Simulation summary

Within PBEsol+SOC, Co₈N (cobalt nitride) (Fm3̄m, no. 225) is found to have a magnetic moment of 11.39 μB/formula unit.
Within rev-vdW-DF2, VWSSe₃ (P3m1, no. 156) is found to have a magnetic moment of 0.12 μB/formula unit.